Simulation summary

Task: estimate the r²SCAN+rVV10 result for rhombohedral Sr₂CuSi [R3m].
Answer: total magnetization per formula unit 0.00 μB

Task: estimate the r²SCAN result for tetragonal Ca₄GeSeS₄ [I4].
Answer: total magnetization per formula unit 0.00 μB

Task: estimate the r²SCAN result for tetragonal Ba₃In₂O₅F₂ [I4/mmm].
Answer: total magnetization per formula unit 0.00 μB

Task: estimate the r²SCAN+rVV10 result for orthorhombic CuNb₂S₄ [Pmc2₁].
Answer: magnetic moment 0.00 μB per formula unit